Simulation summary

* Rb<sub>2</sub>NpCl<sub>8</sub> (space group P-1): r2SCAN+rVV10 E<sub>form</sub> -1.9 eV/atom
* Cr<sub>2</sub>RuS<sub>5</sub> (space group C2/c): r2SCAN+rVV10 maximum magnetic moment on an individual atom 2.53 μ_B, saturation magnetisation μ_0M_s 0.00 T, magnitude of the spin polarization at the Fermi level 0.00 %, FM stabilisation energy against the most favourable competing order -12 meV per magnetic atom
* In<sub>8</sub>IrO<sub>8</sub> (space group Fm-3m): HSE theoretical single-spin-channel band gap 1.95 eV
* BaAl<sub>4</sub>O<sub>7</sub> (space group Pmn2<sub>1</sub>): r²SCAN (remark: signs depend on the cell's orientation) piezoelectric strain constant d15 3.5 pC/N, piezoelectric strain constant d24 11.1 pC/N, piezoelectric strain constant d31 1.7 pC/N, piezoelectric strain constant d32 -0.1 pC/N, piezoelectric strain constant d33 16.4 pC/N
* MnCu<sub>5</sub>Ga<sub>2</sub> (space group P4/mmm): r²SCAN net spin moment 0.0 μB per atom
* CsMnBr<sub>3</sub> (space group P6<sub>3</sub>/mmc): r2SCAN+U+rVV10 E<sub>form</sub> -1.6 eV/atom
* defect chalcopyrite CdAl<sub>2</sub>Te<sub>4</sub> (space group I-4), for T = 600 K: r2SCAN+rVV10 percentage ratio of third-order to harmonic forces under classical thermal sampling 27, percentage of the inverse lifetime of heat-carrying phonons due to four-phonon collisions 16, percentage contribution of tunneling to thermal conductivity 4
* Cu<sub>3</sub>B<sub>7</sub>O<sub>13</sub>I boracite: r2SCAN+U 5p orbital population per I atom (occupied states) 5.6, occupied I 5p band centre relative to the VBM -0.92 eV
* Ac<sub>2</sub>Sn<sub>2</sub>O<sub>7</sub> (space group Fd-3m): r²SCAN E<sub>form</sub> -2.8 eV/atom
* Tl3PbCd2F9 (space group P-3m1): r²SCAN energy spacing of the two uppermost valence bands 1.09 eV
* CaHfO3 (space group Imma): r²SCAN cohesive energy E<sub>c</sub> including the spin-orbit interaction 6.95 eV/atom
* amorphous Ge<sub>37</sub>Sb<sub>25</sub>S<sub>38</sub> (at.%): r²SCAN (remark: a learned potential made the glass) DC dielectric constant 20.476